Calculated properties

Ca2Cu4Zn3Al in P-4m2, neutral Al-on-Cu antisite (site 3 of 3), 30-atom cell by PBEsol -> density of states within about 0.4 eV of the Fermi level 0.429 states/eV per atom